Simulation summary

Nb2Mo3Si10 (Fmmm, no. 69); r2SCAN; volume of the unit cell (60 atoms): 831.7 Å³; volume per atom: 13.86 Å³
NiCuAl3 (R3m, no. 160); EAM (force field) (remark: doubtful: it relaxed to a cell whose proportions differ from the given one's by over 8%); cell volume (hexagonal axes): 220.1 Å³; number of formula units Z: 3
Pd3B (Pnma, no. 62); r2SCAN; unit cell volume: 203.4 Å³; number of atoms in the cell: 16
AgPS (Pnma, no. 62); HSE06; conventional cell volume: 251.2 Å³; number of atoms in the cell: 12; volume per atom: 20.93 Å³
Ga2Te5 (C2/m, no. 12); rVV10; cell volume V (14 atoms): 461.5 Å³
RuCoAg2 (Fm-3m, no. 225); PBE; conventional cell volume (16 atoms): 247.0 Å³; volume per atom: 15.44 Å³
Fe3Rh (Pm-3m, no. 221); PBEsol (remark: not the ground state); conventional cell volume: 44.25 Å³; number of atoms in the cell: 4
IrSi3 (P63mc); PBE0; volume of the unit cell (8 atoms): 121.6 Å³; volume per atom: 15.20 Å³
orthorhombic Cu2GeSe3; HSE06; cell volume: 262.3 Å³; number of atoms in the cell: 12
ordered PtTe0.25Se0.75 (P3m1, no. 156); vdW-DF3-opt2; unit cell volume: 168.2 Å³; number of atoms in the cell: 8
GaAlAs2 (R3m); MACE-MPA-0+D3(BJ) (machine-learned potential); unit cell volume (hexagonal axes): 547.3 Å³; number of atoms in the cell: 24
CoGa4 (R-3m); r2SCAN; volume of the unit cell (hexagonal axes): 248.4 Å³; number of atoms in the cell: 15